Computed values

(110)-oriented half-Heusler MgCuSn surface
functional: r2SCAN
remark: on (110), N next to Cu and Mg, H to Sn
energy of NH3's fragments side by side in r2SCAN: -0.70 eV

Mn3GaN (manganese gallium nitride) [Pm-3m, No. 221], (100) facet
functional: r2SCAN
remark: on the MnGa side of (100), N next to Ga and Mn, H to Mn
energy of NH3's fragments side by side in r2SCAN: -0.70 eV

(110)-oriented LiCuMnO4 surface [Imma, No. 74]
functional: r2SCAN
remark: on (110), N next to Mn, H to O
energy of NH3's fragments side by side in r2SCAN: -0.56 eV